{"formula": "LaOsSi3", "sg": "I4mm", "xc": "r²SCAN", "density of states at the Fermi energy including spin-orbit interaction [per eV per atom]": 0.39, "spin-orbit-corrected cohesive energy E_coh [eV per atom]": 5.78}